Simulation summary

crystal, symmetry, method, remark, result
Al4PtLaGe2, "R-3m, no. 166", SevenNet-l3i5 (machine-learned potential), -, "conventional cell volume (hexagonal axes, Z = 3) 498.8 Å³"
Bi2Se, "I41/amd, no. 141", DFT (PBEsol), -, conventional cell volume 375.9 Å³; number of formula units Z 4; volume per atom 31.32 Å³
Ta2O5, "Pmmn, no. 59", rev-vdW-DF2, -, unit cell volume (14 atoms) 192.4 Å³; volume per atom 13.74 Å³
NiY2Ge, "P21/m, no. 11", DFT (r2SCAN), -, cell volume V (8 atoms) 173.8 Å³; volume per atom 21.73 Å³
Ti3ZnAlIn, I4/mmm, DFT (LDA), -, volume of the conventional unit cell 379.8 Å³; number of atoms in the cell 24
V5S4, "I4/m, no. 87", DFT (r2SCAN), -, unit cell volume 266.8 Å³; number of atoms in the cell 18; volume per atom 14.82 Å³
Li7NaF8, "Fm-3m, no. 225", SevenNet-0+D3(BJ) (machine-learned potential), -, unit-cell volume 550.9 Å³; number of atoms in the cell 64
Co2MgCa2, "C2/m, no. 12", hybrid DFT (HSE06), doubtful, volume of the conventional unit cell 242.0 Å³; number of formula units Z 2
CrAs2, Pnnm, hybrid DFT (HSE06), not the ground state; doubtful: the cell isn't fully relaxed, volume of the unit cell (6 atoms) 103.0 Å³; volume per atom 17.16 Å³
Sc2S3-type Lu2Se3, -, DFT (r2SCAN), -, unit cell volume (Z = 16) 2164 Å³
Sb2O2S, "Pnnm, no. 58", MACE-MPA-0 (machine-learned potential), -, unit cell volume (10 atoms) 176.8 Å³; volume per atom 17.68 Å³
C10H8I2N2Pt, "C2/c, no. 15", PET-MAD-S 1.6+D3(BJ) (machine-learned potential), -, volume of the conventional unit cell (92 atoms) 1170 Å³
AgAu3Ga3, Fmm2, DFT (r2SCAN), -, unit cell volume (28 atoms) 486.7 Å³
Ir2PrSi, "I41/amd, no. 141", DFT (r2SCAN), -, volume of the unit cell 598.1 Å³; number of atoms in the cell 32
YBCO (YBa2Cu3O7), -, SevenNet-0 (machine-learned potential), -, unit-cell volume 178.4 Å³; number of formula units Z 1
Pb2Ba, "Pnma, no. 62", B3LYP, -, cell volume V (24 atoms) 1011 Å³